## monoclinic Ba$_3$CaPt$_2$O$_9$ (C2/c)
r2SCAN results
mean Bader charge on barium atoms: 1.62 e
mean Bader charge on calcium atoms: 1.56 e
mean Bader charge on platinum atoms: 1.73 e
mean Bader charge on oxygen atoms: -1.10 e

## orthorhombic LaZnSi (Pmmm)
r2SCAN results
mean Bader charge on lanthanum atoms: 1.44 e
mean Bader charge on zinc atoms: -0.51 e
mean Bader charge on silicon atoms: -0.93 e

## rhombohedral Y$_8$Ga$_3$Se$_4$S (R-3m)
r2SCAN results
mean Bader charge on yttrium atoms: 1.70 e
mean Bader charge on gallium atoms: -1.98 e
mean Bader charge on selenium atoms: -1.52 e
mean Bader charge on sulfur atoms: -1.61 e

## orthorhombic TaCrB (Pnma)
r2SCAN results
mean Bader charge on tantalum atoms: 1.18 e
mean Bader charge on chromium atoms: 0.33 e
mean Bader charge on boron atoms: -1.50 e

## AgInSiSe4 (I-4)
r2SCAN+rVV10 results
mean Bader charge on silver atoms: 0.33 e
mean Bader charge on indium atoms: 1.14 e
mean Bader charge on silicon atoms: 2.20 e
mean Bader charge on selenium atoms: -0.92 e

## Mg8AgSn2 (C2/m)
r2SCAN results
mean Bader charge on magnesium atoms: 1.32 e
mean Bader charge on silver atoms: -4.23 e
mean Bader charge on tin atoms: -3.16 e

## trigonal La$_2$O$_2$(CN$_2$) (P-3m1)
r2SCAN results
mean Bader charge on lanthanum atoms: 2.14 e
mean Bader charge on carbon atoms: 1.71 e
mean Bader charge on oxygen atoms: -1.36 e
mean Bader charge on nitrogen atoms: -1.63 e

## cubic MgRuRhGe (F-43m)
r2SCAN results
mean Bader charge on magnesium atoms: 1.61 e
mean Bader charge on ruthenium atoms: -0.83 e
mean Bader charge on rhodium atoms: -0.96 e
mean Bader charge on germanium atoms: 0.18 e